Formula & Space group & Functional & Result \\
\hline
Ag$_4$In$_2$Ga & P3m1 & DFT (r2SCAN) & ⟨q$_{Bader}$⟩(Ag) -0.14 e; ⟨q$_{Bader}$⟩(In) 0.18 e; ⟨q$_{Bader}$⟩(Ga) 0.20 e \\
D019 Ti$_3$Ga & P6$_3$/mmc & r2SCAN, from the optical spectrum & plasma frequency of the Drude term 2.47 eV \\